Simulation summary

crystal & symmetry & theory & result \\
\hline
Zn2AlTe4 & P-42m & r²SCAN+rVV10 & convex hull distance ΔE_hull 102 meV per atom; crystal binding energy relative to isolated atoms 2.85 eV/atom; total density of states (TDOS) at E_F 0.73 per eV per atom; γ_bare 12.04 mJ/(mol K²); crystal density 5.34 g/cm^3; formation energy per atom including spin-orbit coupling -0.406 eV/atom \\
Cu4MnTe4 & I-42m, #121 & DFT-r2SCAN & convex hull distance ΔE_hull 19 meV per atom; crystal binding energy relative to isolated atoms 3.28 eV/atom; total density of states (TDOS) at E_F 0.47 per eV per atom; γ_bare 9.99 mJ/(mol K²); crystal density 6.47 g/cm^3; formation energy per atom including spin-orbit coupling -0.178 eV/atom \\
Ca2Zn3In & Cm & DFT-r2SCAN & convex hull distance ΔE_hull 7 meV per atom; crystal binding energy relative to isolated atoms 2.22 eV/atom; total density of states (TDOS) at E_F 0.42 per eV per atom; γ_bare 5.88 mJ/(mol K²); crystal density 4.86 g/cm^3 \\
TiPt12In3 & P4/mmm, #123 & DFT-r2SCAN & convex hull distance ΔE_hull 0.0 meV per atom; crystal binding energy relative to isolated atoms 5.58 eV/atom; total density of states (TDOS) at E_F 0.68 per eV per atom; γ_bare 25.6 mJ/(mol K²); crystal density 17.86 g/cm^3; formation energy per atom including spin-orbit coupling -0.551 eV/atom \\
La2Ni4GaSn3 & P-4m2, #115 & DFT-r2SCAN & convex hull distance ΔE_hull 16 meV per atom; crystal binding energy relative to isolated atoms 4.48 eV/atom; total density of states (TDOS) at E_F 0.70 per eV per atom; γ_bare 16.5 mJ/(mol K²); crystal density 7.93 g/cm^3; formation energy per atom including spin-orbit coupling -0.570 eV/atom \\
Sr2FeO3S & P4/nmm, #129 & DFT-r2SCAN & convex hull distance ΔE_hull 155 meV per atom; crystal binding energy relative to isolated atoms 5.07 eV/atom; total density of states (TDOS) at E_F 0.11 per eV per atom; γ_bare 1.89 mJ/(mol K²); crystal density 4.85 g/cm^3 \\
Mg2GaAs & R-3m, #166 & DFT-r2SCAN & convex hull distance ΔE_hull 92 meV per atom; crystal binding energy relative to isolated atoms 2.74 eV/atom; total density of states (TDOS) at E_F 0.25 per eV per atom; γ_bare 2.40 mJ/(mol K²); crystal density 3.72 g/cm^3 \\
La2TiRh3Ge4 & P-4m2 & DFT-r2SCAN & convex hull distance ΔE_hull 67 meV per atom; crystal binding energy relative to isolated atoms 5.31 eV/atom; total density of states (TDOS) at E_F 0.68 per eV per atom; γ_bare 16.1 mJ/(mol K²); crystal density 8.01 g/cm^3 \\
SrPt4Ge2 & P42/mnm, #136 & DFT-r2SCAN & convex hull distance ΔE_hull 23 meV per atom; crystal binding energy relative to isolated atoms 5.31 eV/atom; total density of states (TDOS) at E_F 0.41 per eV per atom; γ_bare 6.72 mJ/(mol K²); crystal density 13.54 g/cm^3; formation energy per atom including spin-orbit coupling -0.675 eV/atom \\
HfZr4Ge4 & P41212, #92 & DFT-r2SCAN & convex hull distance ΔE_hull 1 meV per atom; crystal binding energy relative to isolated atoms 5.86 eV/atom; total density of states (TDOS) at E_F 0.60 per eV per atom; γ_bare 12.60 mJ/(mol K²); crystal density 8.03 g/cm^3; formation energy per atom including spin-orbit coupling -0.899 eV/atom \\
BaSr3Pt & Pmn21, #31 & r²SCAN+rVV10 & convex hull distance ΔE_hull 5 meV per atom; crystal binding energy relative to isolated atoms 3.27 eV/atom; total density of states (TDOS) at E_F 0.57 per eV per atom; γ_bare 6.75 mJ/(mol K²); crystal density 4.27 g/cm^3; formation energy per atom including spin-orbit coupling -0.405 eV/atom \\
ordered Rb0.5Na0.5In2 & P6/mmm, #191 & DFT-r2SCAN & convex hull distance ΔE_hull 19 meV per atom; crystal binding energy relative to isolated atoms 2.16 eV/atom; total density of states (TDOS) at E_F 0.31 per eV per atom; γ_bare 2.19 mJ/(mol K²); crystal density 4.88 g/cm^3 \\